{"compound": "Ba2AuP", "space_group": "Fm-3m, cubic", "method": "PET-MAD-S 1.6 (machine-learned potential)", "remark": "without LO-TO splitting", "highest zone-center phonon frequency [cm⁻¹]": 142}